Compound; Symmetry; Theory; Cell volume (16 atoms) [Å³]
Nb2MoAl; Ama2, no. 40; r²SCAN; 265.6